DFT results

| Crystal | Space group | Case | Functional | r2SCAN electron-phonon coupling constant λ including any spin-orbit correction |
|---|---|---|---|---|
| monoclinic NiSe6V2 | C2/m | spin-orbit: if heavy | linear response in r2SCAN | 0.47 |
| tetragonal Ho2Zn | I4/mmm | - | linear response in r2SCAN | 0.98 |